Computed values

Crystal	Symmetry	Theory	Reflectance at 450 nm [%]	Reflectance at 550 nm [%]	Reflectance at 633 nm [%]	Reflectance at 650 nm [%]
Ta5GaAlSn	Fmmm, No. 69	r²SCAN	50	51	52	52
Sc2TaB6	P6/mmm, No. 191	r²SCAN	48	47	46	45
SrIrO3	R-3c, No. 167	r²SCAN	30	31	34	34
Y3WB7	Cmcm	r²SCAN	41	42	41	41
LiLaBi	P63/mmc	r2SCAN+rVV10	39	44	35	33
La2ZnP4	P-4m2, No. 115	r²SCAN	35	31	32	33
GaAl2	Pnma, No. 62	r²SCAN	92	91	90	90
Ba4RhI4	C2/m, No. 12	r2SCAN+rVV10	19	23	23	22
La2Pd2Ge3	Cmcm, No. 63	r²SCAN	47	49	47	46
La2MgAl	Imm2	r²SCAN	58	64	66	65
ZrBe2	P6/mmm, No. 191	r²SCAN	36	47	59	60
CaSbAs	Cmcm, No. 63	r2SCAN+rVV10	44	58	62	63
Sc3Pt	Pnma, No. 62	r²SCAN	44	53	55	55
Ca2Ni4Ge3P	P-4m2	r²SCAN	39	50	58	60
AuSn	Pnma, No. 62	r²SCAN	77	77	75	75
Ag5Au5Ga2	C2/m	r²SCAN	63	77	81	81